Calculated properties

rock-salt ScSb (Fm-3m) | PBEsol | mean free path le of conduction electrons at 300 K 25.61 nm
L12 LuAl₃ | PBEsol | mean free path le of conduction electrons at 300 K 18.74 nm
B1 hafnium(III) nitride | PBEsol | mean free path le of conduction electrons at 300 K 6.035 nm